* Al₂C₃Ti₅ MAX phase: r2SCAN+DMFT at 600 K with a fixed double counting, paramagnetic DMFT bandgap Eg in the PM phase 0.0 eV, effective mass enhancement from dynamical mean-field theory 1.11, DMFT Sommerfeld coefficient per mole of formula units 7.5 mJ/(mol K²), largest equal-time local moment ⟨m_z²⟩^(1/2) from dynamical mean-field theory (DMFT) 1.54 Bohr magnetons, maximum single-axis long-lived local moment of the paramagnetic phase from DMFT 0.04 Bohr magnetons
* NbV₂Mn₆ intermetallic (I4/mmm, no. 139), double counting: fixed, bands: r2scan, kelvin: 600: r2SCAN+DMFT at 600 K with a fixed double counting, paramagnetic DMFT bandgap Eg in the PM phase 0.0 eV, maximum single-axis long-lived local moment of the paramagnetic phase from DMFT 2.17 Bohr magnetons, largest equal-time local moment ⟨m_z²⟩^(1/2) from dynamical mean-field theory (DMFT) 2.86 Bohr magnetons
* Ni₂Pd₂Au intermetallic (P3̄m1, no. 164), double counting: fixed, bands: r2scan, kelvin: 600: r2SCAN+DMFT at 600 K with a fixed double counting, paramagnetic DMFT bandgap Eg in the PM phase 0.0 eV, maximum single-axis long-lived local moment of the paramagnetic phase from DMFT 0.60 Bohr magnetons, largest equal-time local moment ⟨m_z²⟩^(1/2) from dynamical mean-field theory (DMFT) 1.03 Bohr magnetons
* manganese aluminum carbide Mn₃AlC₂ (P6₃/mmc, no. 194), double counting: fixed, bands: r2scan, kelvin: 600: r2SCAN+DMFT at 600 K with a fixed double counting, paramagnetic DMFT bandgap Eg in the PM phase 0.0 eV, maximum single-axis long-lived local moment of the paramagnetic phase from DMFT 1.70 Bohr magnetons, largest equal-time local moment ⟨m_z²⟩^(1/2) from dynamical mean-field theory (DMFT) 2.44 Bohr magnetons
* titanium manganese silicide Ti₂Mn₃Si (P6₃/mmc, no. 194), double counting: fixed, bands: pbesol, kelvin: 600: PBEsol+DMFT at 600 K with a fixed double counting, paramagnetic DMFT bandgap Eg in the PM phase 0.0 eV, effective mass enhancement from dynamical mean-field theory 1.80, DMFT Sommerfeld coefficient per mole of formula units 27.8 mJ/(mol K²), maximum single-axis long-lived local moment of the paramagnetic phase from DMFT 0.82 Bohr magnetons, largest equal-time local moment ⟨m_z²⟩^(1/2) from dynamical mean-field theory (DMFT) 2.18 Bohr magnetons
* Mo2O3 (Pbcn), double counting: following, bands: r2scan, kelvin: 600: r2SCAN+DMFT at 600 K with no U on the anions, paramagnetic DMFT bandgap Eg in the PM phase 0.0 eV, maximum single-axis long-lived local moment of the paramagnetic phase from DMFT 2.05 Bohr magnetons, largest equal-time local moment ⟨m_z²⟩^(1/2) from dynamical mean-field theory (DMFT) 2.47 Bohr magnetons
* thorium nickel silicide ThNiSi₃ (Cmmm, no. 65): r2SCAN+DMFT at 600 K with a fixed double counting, paramagnetic DMFT bandgap Eg in the PM phase 0.0 eV, effective mass enhancement from dynamical mean-field theory 1.03, largest equal-time local moment ⟨m_z²⟩^(1/2) from dynamical mean-field theory (DMFT) 0.96 Bohr magnetons, maximum single-axis long-lived local moment of the paramagnetic phase from DMFT 0.00 Bohr magnetons
* strontium copper nickel nitride Sr₂CuNiN₂ (P2₁/c, no. 14), double counting: following, bands: pbesol, kelvin: 600: PBEsol+DMFT at 600 K, paramagnetic DMFT bandgap Eg in the PM phase 0.0 eV, DMFT persistent local moment 0.76 Bohr magnetons, instantaneous local moment (DFT+DMFT) 1.081 Bohr magnetons
* Fe₆PdCuAl₈ intermetallic (P4/mmm, no. 123): r2SCAN+DMFT at 600 K with a fixed double counting, paramagnetic DMFT bandgap Eg in the PM phase 0.0 eV, largest equal-time local moment ⟨m_z²⟩^(1/2) from dynamical mean-field theory (DMFT) 2.09 Bohr magnetons, maximum single-axis long-lived local moment of the paramagnetic phase from DMFT 1.49 Bohr magnetons
* zirconium manganese boride ZrMnB₄ (Pbam, no. 55), double counting: fixed, bands: pbesol, kelvin: 300: PBEsol+DMFT at 300 K with a fixed double counting, paramagnetic DMFT bandgap Eg in the PM phase 0.0 eV, effective mass enhancement from dynamical mean-field theory 1.50, DMFT Sommerfeld coefficient per mole of formula units 7.4 mJ/(mol K²), maximum single-axis long-lived local moment of the paramagnetic phase from DMFT 0.30 Bohr magnetons, largest equal-time local moment ⟨m_z²⟩^(1/2) from dynamical mean-field theory (DMFT) 1.93 Bohr magnetons
* Sc₂VFe₃ intermetallic (P6₃/mmc, no. 194), double counting: fixed, bands: pbesol, kelvin: 600: PBEsol+DMFT at 600 K with a fixed double counting, paramagnetic DMFT bandgap Eg in the PM phase 0.0 eV, effective mass enhancement from dynamical mean-field theory 1.89, DMFT Sommerfeld coefficient per mole of formula units 55.1 mJ/(mol K²), maximum single-axis long-lived local moment of the paramagnetic phase from DMFT 0.78 Bohr magnetons, largest equal-time local moment ⟨m_z²⟩^(1/2) from dynamical mean-field theory (DMFT) 1.99 Bohr magnetons
* Co₂Rh intermetallic (Pnma, no. 62), double counting: fixed, bands: r2scan, kelvin: 600: r2SCAN+DMFT at 600 K with a fixed double counting, paramagnetic DMFT bandgap Eg in the PM phase 0.0 eV, maximum single-axis long-lived local moment of the paramagnetic phase from DMFT 0.68 Bohr magnetons, largest equal-time local moment ⟨m_z²⟩^(1/2) from dynamical mean-field theory (DMFT) 1.61 Bohr magnetons